{"compound": "Zr4ZnSnC2", "space_group": "P-6m2", "method": "r²SCAN", "average Bader charge of Zr [e]": 1.62, "average Bader charge of Zn [e]": -1.07, "average Bader charge of Sn [e]": -0.98, "average Bader charge of C [e]": -2.21}
{"compound": "Sc2Pd3Si2", "space_group": "Pbam, orthorhombic", "method": "r²SCAN", "average Bader charge of Sc [e]": 1.64, "average Bader charge of Pd [e]": -1.07, "average Bader charge of Si [e]": -0.02}
{"compound": "ordered FrI0.5Cl0.5", "space_group": "R-3m, rhombohedral", "method": "r2SCAN+rVV10", "average Bader charge of Fr [e]": 0.84, "average Bader charge of I [e]": -0.81, "average Bader charge of Cl [e]": -0.87}
{"compound": "SrAu2Ge", "space_group": "Cmcm, orthorhombic", "method": "r²SCAN", "average Bader charge of Sr [e]": 1.42, "average Bader charge of Au [e]": -0.73, "average Bader charge of Ge [e]": 0.03}
{"compound": "CuTiS2", "space_group": "R3m, rhombohedral", "method": "r²SCAN", "average Bader charge of Cu [e]": 0.55, "average Bader charge of Ti [e]": 1.62, "average Bader charge of S [e]": -1.09}
{"compound": "Nb2Ni3Si Laves phase", "method": "r²SCAN", "average Bader charge of Nb [e]": 1.01, "average Bader charge of Ni [e]": -0.59, "average Bader charge of Si [e]": -0.26}
{"compound": "Ir5In6", "space_group": "Immm", "method": "r²SCAN", "average Bader charge of Ir [e]": -0.99, "average Bader charge of In [e]": 0.83}
{"compound": "LaNiAl4Ge2", "space_group": "R-3m, rhombohedral", "method": "r²SCAN", "average Bader charge of La [e]": 1.49, "average Bader charge of Ni [e]": -3.59, "average Bader charge of Al [e]": 1.65, "average Bader charge of Ge [e]": -2.25}